[optB88-vdW] InAl3As2Sb2 (R3m): volume of the conventional unit cell (hexagonal axes) = 676.1 Å³, number of formula units Z = 3
[GGA-PBEsol] La3ScN (Pm-3m): cell volume = 131.6 Å³, number of formula units Z = 1
[r2SCAN meta-GGA] NiCu3 (R-3m): volume of the conventional unit cell (hexagonal axes) = 134.0 Å³, number of atoms in the cell = 12
[GGA-PBEsol] ordered Rb0.5K0.5P3 (I422): unit cell volume (16 atoms) = 488.2 Å³
[HSE06 hybrid DFT] TiV2Nb2Cr2 (C2/m): unit cell volume = 201.9 Å³, number of atoms in the cell = 14
[PET-MAD-S 1.6 (machine-learned potential)] Al3Ga3As2P4 (Cm): volume of the unit cell (24 atoms) = 508.7 Å³
[HSE06 hybrid DFT] ZrPt6Al (P4/mmm): volume of the unit cell (Z = 1) = 123.1 Å³
[r2SCAN+U] CrNbO4 (C2/m): cell volume (24 atoms) = 302.2 Å³
[GGA-PBE] CdGeP2 chalcopyrite: unit-cell volume = 369.6 Å³, number of atoms in the cell = 16
[optB86b-vdW] LiZr3Te6 (P-31m): conventional cell volume = 280.6 Å³, number of formula units Z = 1, volume per atom = 28.06 Å³
[GGA-PBEsol] Ta7Mo (R-3m): volume of the conventional unit cell (hexagonal axes, 24 atoms) = 415.3 Å³
[GGA-PBE] WSiO4 (I-4m2): conventional cell volume = 211.4 Å³, number of formula units Z = 2
[GGA-PBEsol] PbBe3TeSSe2 (Cm): unit-cell volume = 337.4 Å³, number of formula units Z = 2, volume per atom = 21.09 Å³
[MACE-MPA-0 (machine-learned potential)] Y3NiCd2 (P-3m1): cell volume V (Z = 1) = 144.3 Å³, volume per atom = 24.05 Å³
[mBEEF] MoPt3Si5 (P3m1): unit-cell volume = 143.0 Å³, number of atoms in the cell = 9
[r2SCAN+rVV10] Fr4NpO5 (I4): volume of the conventional unit cell = 494.8 Å³, number of formula units Z = 2